formula & space group & theory & remark & magnetic moment [μB per formula unit] \\
\hline
monoclinic PdTe$_4$ & C2/c & r²SCAN+rVV10 & - & 0.00 \\
trigonal K$_2$NaRhCl$_6$ & P$\bar{3}$m1 & HSEsol & - & 0.00 \\
trigonal V$_2$TiS$_4$Se$_2$ & P3m1 & rMS-RPBEl & another spin order may be lower & 1.90 \\
rhombohedral BiSbSe$_3$ & R3m & r²SCAN+rVV10 & - & 0.00 \\
LaFe2Si & C2/m & optB88-vdW & another spin order may be lower & 2.60 \\
cubic Ga$_8$PbAs$_6$Te & F$\bar{4}$3m & r2SCAN & - & 0.00 \\
triclinic C$_{11}$H$_{10}$ClCuN$_3$O$_2$ & P$\bar{1}$ & r²SCAN+rVV10 & - & 1.00 \\
tetragonal Fe$_6$CoRh & P4/mmm & r2SCAN & - & 19.30 \\